AIS [#166]
functional: HSE06 + spin-orbit coupling
intrinsic S at 600 K: -112 μV K⁻¹
intrinsic S at 900 K: -67 μV K⁻¹

MgGa₂Te₂Se₂ [#1], at T = 600 K
functional: r2SCAN+rVV10
cubic force at classical thermal amplitudes (% of harmonic): 27
percentage of the inverse lifetime of heat-carrying phonons due to four-phonon collisions: 14
percent of lattice heat conduction due to interband phonon tunneling: 3

BiSbO₃ [#58], conduction electrons
functional: r2SCAN + spin-orbit coupling
maximum PF/τ at 300 K: 8.8 ×10¹⁰ W/(m K² s)
maximum PF/τ at 600 K: 19 ×10¹⁰ W/(m K² s)
maximum PF/τ at 900 K: 26 ×10¹⁰ W/(m K² s)

Y₃BiO₃ [#12]
functional: HSE06 + spin-orbit coupling
σ/τ at zero doping and T = 600 K: 0.034 ×10¹⁸ per Ω m s
σ/τ at zero doping and T = 900 K: 0.50 ×10¹⁸ per Ω m s

LaNi₂Si₂ [#139], neutral V_La, La-rich
functional: r2SCAN meta-GGA
formation enthalpy: 4.73 eV

amorphous Si₀.₆₅B₀.₃₅O₀.₆₄₄N₀.₇₈₇
functional: r2SCAN+rVV10
remark: a learned potential made the glass
longitudinal acoustic (LA) sound velocity vLA: 8.18 km/s
S-wave velocity: 4.69 km/s

BiMgF₆ [#163]
functional: r2SCAN meta-GGA
avg. Bader charge (Bi): 2.60 e
avg. Bader charge (Mg): 1.80 e
avg. Bader charge (F): -0.73 e

Mg₃MoN₄ [#31], Mo_Mg, site 4b, x/a = 0.25, y/b = 0.33, z/c = 0.5
functional: r2SCAN with HSE06 band edges
ZPL (h⁺ capture at q = +1): 2.17 eV
lattice relaxation energy for hole capture by the +1 charge state: 0.73 eV
average vibrational quantum for hole capture by a center of charge +1: 58 meV
lower bound on the Huang–Rhys factor S for hole capture in charge state +1: 12.4
classical hole capture barrier (q = +1): 0.71 eV
Eem (radiative h⁺ capture, initial charge +1): 1.44 eV

AgCr5S8 [P21/m]
functional: r2SCAN meta-GGA
shear modulus μ: 25.3 GPa
Young's modulus of elasticity: 67 GPa

Ti2Co3NiSiGe3 [P1], -1% uniaxial strain along [100]
functional: MACE-MPA-0 (machine-learned potential)
energy difference ΔE with respect to the unstrained lattice: 1.096 meV atom⁻¹
σ_uniaxial (tensile > 0): -2.577 GPa

Ba2Mg(BO3)2 [R-3m], holes
functional: HSE06 + spin-orbit coupling
Seebeck coefficient (1e+18 cm⁻³ doping, 900 K): 733 μV K⁻¹
Seebeck coefficient (1e+19 cm⁻³ doping, 900 K): 535 μV K⁻¹
Seebeck coefficient (1e+20 cm⁻³ doping, 900 K): 340 μV K⁻¹
Seebeck coefficient (1e+21 cm⁻³ doping, 900 K): 165 μV K⁻¹

Tl₂Ba(CO₃)₂ [#166]
functional: r2SCAN meta-GGA
ΔHf: -1.73 eV atom⁻¹

Ba₂BiPdO₆ [#12]
functional: r2SCAN meta-GGA
density of states effective mass for electrons: 6.6 m0
NC (300 K): 4.3e+20 cm⁻³
energy offset of the next same-spin conduction band: 1.25 eV
hole effective mass mp*: 3.1 m0
density of states effective mass of holes: 6.1 m0
hole effective density of states (Nv) at 300 K: 3.8e+20 cm⁻³

Ca2ZnSbAs [P21/m]
functional: r2SCAN+rVV10
effective mass of holes in the b direction: 0.094 m0
hole mass 3° off the bc-plane normal: 0.68 m0
effective mass of holes at 3° to the c-axis: 0.73 m0

GaRhO3 [P63/mmc]
functional: HSE06 hybrid DFT
calculated VBM–CBM gap: 3.45 eV

CoTi(PO4)2 [P1]
functional: r2SCAN+U shifted to the HSE06 gap
refractive index n for 589 nm light polarised at 51° to the c axis: 1.90
refractive index at 589 nm in a direction 56° from the a axis: 1.91
n (λ = 589 nm, E at 33° to b): 1.94